Simulation summary

Mo$_{2}$AlC MAX phase(0001) surface
functional: DFT (r2SCAN)
γ$_{surf}$: 2.49 J/m²

iron aluminum boride (Fe$_{3}$Al$_{2}$B$_{2}$) (Cmmm, orthorhombic), (101) surface plane
functional: DFT (r2SCAN)
γ$_{surf}$: 1.93 J/m²

Y3CuGe2 (Pnma), (001) surface
functional: r²SCAN+rVV10
γ$_{surf}$: 1.46 J/m²

AgGaTeS (Cc), (11-1) surface
functional: r²SCAN+rVV10
γ$_{surf}$: 0.48 J/m²

gadolinium aluminum garnet (Gd$_{3}$Al$_{5}$O$_{12}$), (110) surface plane, terminated by a half-occupied layer of Al over O
functional: DFT (r2SCAN)
γ$_{surf}$: 1.79 J/m²

kagome FeSn(20-21) surface
functional: DFT (r2SCAN)
γ$_{surf}$: 1.11 J/m²

Mg$_{6}$Ge$_{2}$Si(001) surface (Immm, orthorhombic)
functional: DFT (r2SCAN)
γ$_{surf}$: 0.88 J/m²

PbLa5Te4 (I4/m), (100) surface
functional: r²SCAN+rVV10
γ$_{surf}$: 0.79 J/m²

intermetallic Mn$_{2}$Fe$_{5}$Co(11-20) surface (R3m, rhombohedral), 4.8 Å thick
functional: PET-OMat-S (machine-learned potential)
γ$_{surf}$: 2.63 J/m²

Cs3AsSe4 (Pnma), (010) surface, ending in Cs over Se
functional: r²SCAN+rVV10
γ$_{surf}$: 0.25 J/m²

Ruddlesden-Popper Ba$_{2}$PbO$_{4}$(101) surface
functional: r²SCAN+rVV10
γ$_{surf}$: 1.02 J/m²

strontium phosphide (Sr$_{2}$P) (R-3m, rhombohedral), (10-11) surface plane, 11.2 Å thick
functional: MS-B86bl
remark: doubtful: it includes the strain energy of another functional's geometry
γ$_{surf}$: 0.44 J/m²

KMg$_{2}$V$_{4}$Si$_{8}$O$_{24}$(001) surface (P2, monoclinic)
functional: DFT (r2SCAN)
γ$_{surf}$: 0.09 J/m²

nickel silicide (Ni$_{31}$Si$_{12}$) (P321, trigonal), (10-12) surface plane, NSP calculation
functional: DFT-PBEsol
γ$_{surf}$: 2.37 J/m²

Ag2GeTe3 (Cmc21), (110) surface, 19.8 Å film
functional: DFT-PBEsol
γ$_{surf}$: 0.24 J/m²

KTlTe (Pnma), (010) surface
functional: r²SCAN+rVV10
γ$_{surf}$: 0.29 J/m²

scandium zirconium oxide (Sc$_{2}$ZrO) (P6$_{3}$/mmc, hexagonal), (10-10) surface plane, 8.2 Å thick
functional: r²SCAN+D3(BJ)
γ$_{surf}$: 1.98 J/m²

hafnium titanium carbide (Hf$_{2}$Ti$_{2}$C$_{3}$) (C2/m, monoclinic), (201) surface plane, terminated by Ti over C
functional: DFT (r2SCAN)
γ$_{surf}$: 2.34 J/m²

InSbSe$_{2}$(10-11) surface (R-3m, rhombohedral), terminated by a half-occupied layer of In over Se
functional: r²SCAN+rVV10
γ$_{surf}$: 0.40 J/m²

strontium copper arsenide (Sr$_{2}$Cu$_{6}$As$_{5}$) (I4/mmm, tetragonal), (101) surface plane, 8.2 Å thick
functional: DFT-PBEsol
remark: doubtful: the cells may differ in a second way, such as a distortion that only some of them made, so their differences needn't come from the stated change
γ$_{surf}$: 0.73 J/m²

Ti$_{2}$WB$_{2}$C$_{2}$(20-21) surface (P-6m2, hexagonal)
functional: DFT (r2SCAN)
γ$_{surf}$: 2.84 J/m²

intermetallic Nb$_{2}$Co$_{3}$Al(11-20) surface (P6$_{3}$/mmc, hexagonal)
functional: DFT (r2SCAN)
γ$_{surf}$: 2.53 J/m²

intermetallic Fe$_{11}$Co$_{2}$Pt$_{3}$(100) surface (Pm-3m, cubic)
functional: DFT (r2SCAN)
γ$_{surf}$: 2.47 J/m²

lanthanum niobium oxide (LaNbO$_{4}$) (P2$_{1}$/c, monoclinic), (011) surface plane
functional: r²SCAN+rVV10
γ$_{surf}$: 1.13 J/m²